Q: What does r2SCAN give for Y4AsTe3 (space group Cmmm)?
A: The γ (most stable face and termination) is 0.32 J/m2 and the work function of the most stable termination of the lowest-energy surface is 2.91 eV.